With r2SCAN+rVV10 with HSE06 band edges, we obtain for the Pnma BaCl<sub>2</sub>(100)/P-4m2 Ga<sub>2</sub>AsP(100) [zincblende (110)] interface a valence band offset E<sub>v</sub>(film) − E<sub>v</sub>(substrate) of -3.83 eV and a conduction band offset E<sub>c</sub>(film) − E<sub>c</sub>(substrate) of 0.66 eV.

With r²SCAN, we obtain for the (112) surface plane of B2 C1 La1 Pt2 [I4/mmm, No. 139] an electron work function of 3.73 eV.

With r²SCAN, we obtain for CaAg2GaF8 [P2/m] a Weiss temperature of 325 K.

Calculations on the P6<sub>3</sub>/mmc WSe<sub>2</sub>(0001)/I4/mmm Sr<sub>3</sub>Ti<sub>2</sub>O<sub>7</sub>(001) interface with r2SCAN+rVV10 with HSE06 band edges yield a valence band offset E<sub>v</sub>(film) − E<sub>v</sub>(substrate) of 0.151 eV and a conduction band offset E<sub>c</sub>(film) − E<sub>c</sub>(substrate) of -1.89 eV.

With r2SCAN+rVV10, we obtain for Br2 Gd1 P1 Y1 [P3m1, No. 156] a shortest Y–P bond length of 2.76 angstrom, a shortest Gd–P bond length of 2.79 angstrom, a shortest Y–Br bond length of 2.93 angstrom and a shortest Gd–Br bond length of 2.95 angstrom.

Calculations on p-type transport in Ga1 Li1 O8 Rh4 [F-43m, No. 216] with HSE06 + SOC yield a Seebeck coefficient α for a doping density of 1e+18/cm³ at room temperature of 739 uV/K, a Seebeck coefficient α for a doping density of 1e+19/cm³ at room temperature of 541 uV/K, a Seebeck coefficient α for a doping density of 1e+20/cm³ at room temperature of 346 uV/K and a Seebeck coefficient α for a doping density of 1e+21/cm³ at room temperature of 168 uV/K.

Calculations on Br3 Si1 [R-3, No. 148] (at 4 GPa) with HSE06+D3 yield a lattice parameter a of 6.182 angstrom, a c lattice constant of 19.84 angstrom, a theoretical density of 4.064 g/cm^3, an average distance from each atom to its closest neighbor of 2.180 angstrom, a distance from bromine to the closest atom in its first coordination shell of 2.180 angstrom and a longest center-to-vertex distance in the Br coordination polyhedron of 2.180 angstrom.

Calculations on NaTlReCl6 [P-31c] with r2SCAN+rVV10 yield an absolute value of the nuclear quadrupole coupling constant of chlorine of 30.1 MHz and a highest nuclear quadrupole resonance frequency of chlorine of 15.1 MHz.

Calculations on TlDy2CuS4 [Cmcm] with r²SCAN yield an electron DOS mass m<sub>de</sub> of 1.0 m0, an effective density of states in the conduction band at room temperature of 2.6e+19 cm⁻³, an E<sub>CB2</sub> − E<sub>CB1</sub> of 0.00 eV, a hole effective mass m<sub>p</sub>* of 0.96 m0, a density of states effective mass of holes of 1.1 m0 and an effective density of states in the valence band at room temperature of 2.9e+19 cm⁻³.

Calculations on B4 Hf1 Nb1 [P6/mmm, No. 191] with r²SCAN yield a mean net atomic charge of Hf from Bader analysis of 1.68 e, a mean net atomic charge of Nb from Bader analysis of 1.42 e and a mean net atomic charge of B from Bader analysis of -0.77 e.

Calculations on rhombohedral BaTiO3 [R3m] with r²SCAN yield a mass-specific heat capacity at room temperature of 0.435 kJ/(kg K).

Calculations on p-type transport in Br3 Nb1 O1 [P-42<sub>1</sub>m, No. 113] with HSE06 + SOC yield a Seebeck coefficient α for a doping density of 1e+18/cm³ at 900 K of 801 uV/K, a Seebeck coefficient α for a doping density of 1e+19/cm³ at 900 K of 603 uV/K, a Seebeck coefficient α for a doping density of 1e+20/cm³ at 900 K of 405 uV/K and a Seebeck coefficient α for a doping density of 1e+21/cm³ at 900 K of 210 uV/K.

Calculations on Hf2 La1 Rh2 [I4/mmm, No. 139] with r²SCAN yield a bulk elastic modulus of 114 GPa.

With r²SCAN, we obtain for the (116) surface plane of Al6 Cu2 Ni1 [I4/mmm, No. 139] (ISPIN = 1) an electron work function of 4.54 eV.

With vdW-DF-C09, we obtain for Bi2 Ca1 Li2 Na2 [R-3m, No. 166] an enthalpy of formation of -0.63 eV per atom.

Calculations on Ca1 H4 O4 P2 [C2/c, No. 15] with r2SCAN+rVV10 yield an elastic constant C<sub>44</sub> of 11.8 GPa, an elastic constant C<sub>55</sub> of 11.4 GPa, an elastic constant C<sub>66</sub> of 6.5 GPa, an elastic constant C<sub>15</sub> of 4.1 GPa, an elastic constant C<sub>25</sub> of 0.5 GPa and an elastic constant C<sub>35</sub> of 0.7 GPa.

With r2SCAN+rVV10, we obtain for Cd5 Se2 Te3 [R3m, No. 160] a calculated lowest direct band-gap energy E<sub>dir</sub> of 0.597 eV.

Calculations on Ni1 Pd1 Ta1 Te3 [P2<sub>1</sub>/m, No. 11] with r2SCAN+rVV10 yield a N(E<sub>F</sub>) including spin-orbit coupling of 0.38 per eV per atom.

With r2SCAN+rVV10 with HSE06 band edges, we obtain for interstitial Te (Te<sub>i</sub>) in rock-salt PbTe [Fm-3m, No. 225] (under the most favorable growth conditions for the defect) (remark: further charges may be stable) an energy of formation for net charge +2 with the electron chemical potential at the VBM of 1.75 eV, an energy of formation for net charge +1 with the electron chemical potential at the VBM of 1.96 eV, an energy of formation for net charge 0 with the electron chemical potential at the VBM of 2.13 eV and an energy of formation for net charge -2 with the electron chemical potential at the VBM of 4.64 eV.

Calculations on As1 Cr1 O6 Rh1 [P-31c, No. 163] with r2SCAN+U yield a bulk elastic modulus of 234 GPa.

Calculations on Ge4 La2 Mg1 Rh3 [P-4m2, No. 115] with r²SCAN yield a mean Bader basin volume V<sub>Bader</sub> of La of 21.6 Å^3, a mean Bader basin volume V<sub>Bader</sub> of Mg of 6.2 Å^3, a mean Bader basin volume V<sub>Bader</sub> of Rh of 21.6 Å^3 and a mean Bader basin volume V<sub>Bader</sub> of Ge of 20.1 Å^3.

Calculations on the InGaAs<sub>2</sub>/amorphous Zn<sub>0.6</sub>Zr<sub>0.4</sub>O<sub>0.85</sub>N<sub>0.37</sub> interface with r²SCAN (remark: a learned potential made the glass; this method failed its lab check) yield a density of the insulating layer of 5.339 g/cm^3 and an optical permittivity of the dielectric of 4.975.

With r2SCAN+U, we obtain for GdMnSbO6 [P312] a mean Bader basin volume V<sub>Bader</sub> of Gd of 15.0 Å^3, a mean Bader basin volume V<sub>Bader</sub> of Mn of 6.6 Å^3, a mean Bader basin volume V<sub>Bader</sub> of Sb of 8.8 Å^3 and a mean Bader basin volume V<sub>Bader</sub> of O of 13.5 Å^3.

Calculations on Co2 Pt6 V1 [Fmmm, No. 69] with r²SCAN yield a Fermi-level DOS projected onto V 3d orbitals (per eV per V atom) of 1.05, a Fermi-level DOS projected onto Co 3d orbitals (per eV per Co atom) of 0.73 and a Fermi-level DOS projected onto Pt 5d orbitals (per eV per Pt atom) of 0.37.

With r2SCAN+rVV10, we obtain for Ca6 P1 S1 Sb2 [P2<sub>1</sub>/c, No. 14] a Fermi-level DOS projected onto Ca 3d orbitals (per eV per Ca atom) of 0.24, a Fermi-level DOS projected onto Sb 5s orbitals (per eV per Sb atom) of 0.009, a Fermi-level DOS projected onto Sb 5p orbitals (per eV per Sb atom) of 0.059, a Fermi-level DOS projected onto P 3p orbitals (per eV per P atom) of 0.024 and a Fermi-level DOS projected onto S 3p orbitals (per eV per S atom) of 0.012.

Calculations on NbCr2Ni9 [P4/mmm] with r²SCAN yield a V/N of 11.4 Å3/atom.

Calculations on Ni1 O8 Ru1 Sr4 [Cmmm, No. 65] with r2SCAN+U yield a DOS(E<sub>F</sub>) of 0.079 per eV per atom.

Calculations on Al3 Cu1 Ge2 Mg3 [P31m, No. 157] with optB86b-vdW yield a density of states within about 0.4 eV of the Fermi energy of 0.271 states/eV per atom.

With r2SCAN+rVV10, we obtain for La2 O6 Pb1 Sr1 [R-3, No. 148] a conduction-band effective mass of 0.64 m0.

Calculations on Cd3 S2 Te4 Zn3 [Cm, No. 8] (ε<sub>biax</sub> = +1.5% in the (001) plane) with GGA-PBEsol yield a frequency of the lowest Γ-point optical mode (negative values denote imaginary frequencies) of 23.65 1/cm.

Calculations on F6 Ge1 Li1 Rb1 [P312, No. 149] with r²SCAN yield an electron DOS mass m<sub>de</sub> of 0.67 m0, an effective density of states in the conduction band at room temperature of 1.4e+19 cm⁻³, an E<sub>CB2</sub> − E<sub>CB1</sub> of 2.68 eV, a hole effective mass m<sub>p</sub>* of 36 m0, a density of states effective mass of holes of 38 m0 and an effective density of states in the valence band at room temperature of 5.8e+21 cm⁻³.

Calculations on As1 O2 [P-1, No. 2] (T/K = 300) with r2SCAN+rVV10 yield a lattice thermal conductivity κ<sub>L</sub> of 6.2 W/mK, a phonon thermal conductivity of the isotopically pure crystal of 6.2 W/mK, a lattice contribution to the thermal conductivity with 100 nm grains of 4.1 W/mK, a phonon thermal diffusivity of 2.8 mm²/s, a volumetric heat capacity at constant volume of 2.24 MJ/(m³ K) and a heat-capacity-weighted anharmonic linewidth-to-frequency ratio in percent of 1.6.